Ba₂ZnP₂ in Ibam, #72, at a temperature of 600 K | r2SCAN+rVV10 | frequency below which heat is carried in 100 nm grains (50%): 42 cm-1 | frequency below which heat is carried in 100 nm grains (90%): 110 cm-1
amorphous Ba0.5Ta0.5O1.27N0.32 on 4H-SiC | r2SCAN with hybrid band edges (remark: a learned potential made the glass) | hole barrier: 1.412 eV
α-Zr(SO₄)₂ | r2SCAN (remark: without LO-TO splitting) | top optical phonon: 1357 cm-1
BaSi2-type BaGe₂ | r2SCAN | density: 5.11 g/cm³ | energy above competing phases: -60 meV/atom | cohesive energy: 3.90 eV/atom; vs observed: density 5.14 g/cm³ (orthorhombic BaSi2 type)
Cs2UO2(P2O7) in Pmmn, interstitial Cs, in the growth that favours it most | r2SCAN with HSE06 band edges (remark: further charges may be stable) | formation energy with Fermi level at valence band top (charge +1): -1.29 eV | formation energy with Fermi level at valence band top (charge 0): 1.73 eV | formation energy with Fermi level at valence band top (charge -1): 6.62 eV
CsKSnS₃ in C2/m, #12 | r2SCAN+rVV10 | quadrupole coupling size (K): 1.19 MHz | highest NQR line (K): 0.621 MHz | field gradient Vzz (Sn): -14.5 ×10²¹ V/m² | field gradient's asymmetry (Sn): 0.93
NaRuF₅ in C2/c, #15, 99Ru Mössbauer spectrum | r2SCAN | isomer shift against Ru metal (Ru): -0.36 mm/s | quadrupole coupling (Ru): -1.22 mm/s | field gradient Vzz (Ru): -15.8 ×10²¹ V/m² | field gradient's asymmetry (Ru): 0.54
Zr4C2O in C2/m | r2SCAN | calculated band gap: 0.0 eV
Ba₅Bi₂OS in P4/mmm, #123 | r2SCAN+rVV10 | energy above hull: 73 meV/atom | cohesive energy: 4.28 eV/atom | density: 5.77 g/cm³ | formation energy with spin-orbit coupling: -1.805 eV/atom
Li₃TaO₄ in P2/c, #13, electrons | r2SCAN + spin-orbit coupling | Seebeck coefficient at 900 K (doping 1e+18 per cm³): -814 μV/K | Seebeck coefficient at 900 K (doping 1e+19 per cm³): -616 μV/K | Seebeck coefficient at 900 K (doping 1e+20 per cm³): -417 μV/K | Seebeck coefficient at 900 K (doping 1e+21 per cm³): -219 μV/K
Tl₂PbHfS₄ in C2/c, #15, neutral interstitial S, relative to the pure elements, supercell of 32 atoms | MACE-MPA-0 (machine-learned potential) | defect formation energy: 0.9 eV
Ga₄NP₂Sb in R3m, #160, using the Ga₄NP₂As cell parameters | PBEsol | lowest optical phonon at the zone centre (negative if imaginary): 14.98 cm⁻¹
TlMgInBr₆ in P312, #149 | r2SCAN+rVV10 shifted to the HSE06 gap | onset of direct absorption at 1 per μm: 3.40 eV | calculated onset above band gap: 0.17 eV | onset of direct absorption at 10 per μm: 4.22 eV | direct absorption at 589 nm: 0.00 per μm | efficiency of an ideal solar cell 0.5 μm thick by direct absorption: 1.8 %
Pb₂OICl in Cmme, #67 | r2SCAN+rVV10 | electrons per atom (filled shells, I 5p): 5.4 | band centre from the valence band top (filled shells, I 5p): -0.97 eV | electrons per atom (filled shells, Cl 3p): 5.4 | band centre from the valence band top (filled shells, Cl 3p): -2.27 eV
Rb2PtSe2 in Immm, +2.4% biaxial strain in the (100) plane | PET-OMat-S (machine-learned potential) (remark: without LO-TO splitting) | top optical phonon: 202 cm-1
TiCu₂Al in P4mm, #99 | r2SCAN | resistivity times mean free path, ρλ (in the basal plane): 11.35 10⁻¹⁶ Ω m² | resistivity times mean free path, ρλ (along c): 9.006 10⁻¹⁶ Ω m²